r2SCAN with HSE06 band edges gives F on O's site in RbLaW2O8 (C2/m) (site 4i at 0.08 0 0.91, in the growth that favours it most) a defect formation energy at the valence band maximum (q = +1) of -2.77 eV, a defect formation energy at the valence band maximum (q = 0) of 1.43 eV and a defect formation energy at the valence band maximum (q = -1) of 5.65 eV.

r2SCAN with HSE06 band edges gives a Mg vacancy defect in corundum-type Mg₄Nb₂O₉ (site 4d at 1/3 2/3 0.02) a (+/2+) level relative to the valence band maximum of 0.70 eV, a (+/2+) level's depth below the conduction band minimum of 4.57 eV, a (2−/−) level relative to the valence band maximum of 1.47 eV and a (2−/−) level's depth below the conduction band minimum of 3.80 eV.

r2SCAN+rVV10 gives TlGdSeS (R3m) a DOS effective mass md* of the conduction band of 3.1 mₑ, a Nc at 300 K of 1.4e+20 cm⁻³, a separation between the lowest conduction band and the next one of the same spin of 0.08 eV, an effective mass of a hole (m*h) of 0.36 mₑ, a valence-band density-of-states effective mass of 0.40 mₑ and a valence-band effective DOS at 300 K of 6.3e+18 cm⁻³.

HSE06 gives monoclinic Mn₅Ti₃O₁₆ (Cm) a largest sphere-integrated Mn moment magnitude of 2.68 μ_B and a largest sphere-integrated O moment magnitude of 0.11 μ_B.

r2SCAN shifted to the HSE06 gap predicts that Cs2Rb3OsO6 (C2/m) has a theoretical excess of the optical onset over the energy gap of 0.05 eV, a direct absorption edge (α = 10 μm⁻¹) of 1.38 eV, an α_dir(589 nm) of 0.00 per μm and a theoretical maximum power conversion efficiency of a 0.5 μm thick solar cell from direct absorption of 12.9 %.

r2SCAN+rVV10 predicts that monoclinic C₆H₁₀CdCl₄N₂ (P2₁/c) has an electron effective mass of 1.10 mₑ.

r2SCAN+rVV10 shifted to the HSE06 gap gives tetragonal Cs₅AsP₄Se₁₂ (P4₂/m) a long-wavelength refractive index of 2.36, an electronic dielectric constant of 5.57, a refractive index at a wavelength of 589 nm of 2.57, a long-wavelength birefringence of 0.043, a refractive-index anisotropy at 589 nm of 0.093 and a direct absorption edge (α = 1 μm⁻¹) of 2.73 eV.

r2SCAN predicts that monoclinic MgMn₂HgSTe₃ (Pm) (remark: not the ground state) has a volume of 31 Å³/atom.

r2SCAN+rVV10 gives the cubic K₂O(110)/cubic BaS(100) interface an interfacial work of separation of 0.450 J/m^2, a closest atomic contact across the interface of 2.55 Å and an interfacial dipole of -1.97 eV.

HSE06 gives orthorhombic YBiSiO₅ (Pbca) a theoretical VBM–CBM gap of 5.3 eV.

PBEsol gives monoclinic Rb₂NiPbO₄ (P2/m) an E_form of -1.0 eV/atom.

HSE06 gives Rb2KMoO4 (C2) a theoretical VBM–CBM gap of 2.0 eV.

r2SCAN predicts that monoclinic Ca₆La₆NiGe₁₁ (P2₁/m) has a volume of 26 Å³/atom.

G₀W₀@r2SCAN, with spin-orbit coupling where it matters, at 300 K gives langasite-type Ca₃Ga₃NbSi₂O₁₄ a valence-band density of states mass from G₀W₀ of 4.47 mₑ.

r2SCAN predicts that tetragonal CaNiPtSi₂ (I4̄m2) has a bulk elastic modulus of 122 GPa.

r2SCAN gives monoclinic LiEu₂IrO₆ (P2₁/c) an ε2 at 3 eV excluding the intraband (Drude) term of 3.1 and an ε2 at 5 eV excluding the intraband (Drude) term of 1.3.

r2SCAN predicts that ZnGeAsP (R3m) has a centroid of the phonon DOS of 204 cm-1, a Debye temperature from the first moment of the phonon density of states of 392 K, a max. phononic bandgap width of 88 cm-1, a vibrational energy at 0 K of 38.0 meV atom⁻¹ and a constant-volume specific heat (Cv, 298 K) of 0.371 kJ/(kg K).

r2SCAN with HSE06 band edges gives Dy vacancy in DyNiBi (F-43m) (in the growth that favours it most) (remark: further charges may be stable) a defect formation energy at the valence band maximum (q = -2) of 1.92 eV and a defect formation energy at the valence band maximum (q = -3) of 2.03 eV.

HSE06 gives monoclinic CsCaBiO₃ (P2₁/m) a theoretical Eg^dir of 3.72 eV, a theoretical band gap with SOC of 3.42 eV and a theoretical smallest same-k valence-to-conduction gap with SOC of 3.56 eV.

HSE06 gives O substituting for S next to N substituting for S in tungstenite (WS₂) (P6₃/mmc) an E_bind (EF = Ev + Eg/2, isolated defects minus complex) of 0.12 eV and an E_bind (n-type limit, EF = Ec, isolated defects minus complex) of 0.12 eV.

r2SCAN predicts that triclinic TiPd₄Cu₅ (P1̄) has a minimum Ti–Pd interatomic distance of 2.54 Å and a closest Cu–Cu contact distance of 2.56 Å.

r2SCAN+rVV10 gives rhombohedral Hf₃S₂SeTe₃ (R3) (-2% biaxial strain in the (0001) plane) an electronic DOS in a window of about ±0.2 eV centered on the Fermi energy of 0.170 states/eV per atom.

r2SCAN+U predicts that trigonal BaNpTiO₆ (P3̄1c) has a ΔE_hull of 49 meV atom⁻¹ and a ρ of 5.92 g/cm³.

HSE06 with spin–orbit coupling predicts that the In₀.₁₈₇₅Ga₀.₈₁₂₅As₀.₁₈₇₅Sb₀.₈₁₂₅/In₀.₁₂₅Al₀.₈₇₅As₀.₃₁₂₅Sb₀.₆₈₇₅ heterojunction, (001) orientation, at the in-plane lattice constant of GaSb has a CBO (In₀.₁₂₅Al₀.₈₇₅As₀.₃₁₂₅Sb₀.₆₈₇₅ relative to In₀.₁₈₇₅Ga₀.₈₁₂₅As₀.₁₈₇₅Sb₀.₈₁₂₅) of 0.648 eV, a VBO (In₀.₁₈₇₅Ga₀.₈₁₂₅As₀.₁₈₇₅Sb₀.₈₁₂₅ relative to In₀.₁₂₅Al₀.₈₇₅As₀.₃₁₂₅Sb₀.₆₈₇₅) of 0.423 eV, a theoretical Eg(In₀.₁₈₇₅Ga₀.₈₁₂₅As₀.₁₈₇₅Sb₀.₈₁₂₅) of 0.344 eV and a theoretical Eg(In₀.₁₂₅Al₀.₈₇₅As₀.₃₁₂₅Sb₀.₆₈₇₅) of 1.414 eV.

r2SCAN+rVV10 predicts that a (010) slab of orthorhombic Co₂Pt₆Ni (Fmmm) (5.6 Å film) has a workfunction of 5.3 eV.

r2SCAN gives tetragonal HfRuPdGa (I4̄m2) a DOS(EF) (with SOC) of 0.25 per eV per atom.

r2SCAN predicts that SrBi2O6 (P63/mcm) has a minimum Bi–O interatomic distance of 2.11 Å and a minimum Sr–O interatomic distance of 2.58 Å.

HSE06+BSE predicts that Rb2CaCl2I2 (I4/mmm) (+1% biaxial strain in the (001) plane) has a real part of the complex refractive index at 589 nm with excitonic effects of 1.917.

QSGW gives Cs2In2(Te4O10)(TeO3)2 (P-1) (on the r2SCAN structure) a theoretical VBM–CBM gap of 6.3 eV.

HSE06 predicts that rhombohedral CaZrN₂ (R3̄m) has a magnetization M of 0.0 μB/atom.

Experimentally, AsI3 (R-3) has a formation enthalpy of -57 kJ/mol (298 K). r2SCAN predicts that rhombohedral AsI₃ (R3̄) has an E_form of -0.2 eV/atom.

r2SCAN predicts that ullmannite-type IrSbSe (P213) has a largest longitudinal piezoelectric stress constant of 0.10 C/m2, a piezoelectric coefficient d33 maximized over crystal orientation of 0.7 pC/N, a highest shear-mode piezoelectric charge coefficient of 1.2 pC/N, a magnitude of dh of 0.0 pC/N, a largest longitudinal open-circuit electric field per unit uniaxial stress of 3.7 mV m/N and a highest thickness coupling coefficient k_t² of 0.0 %.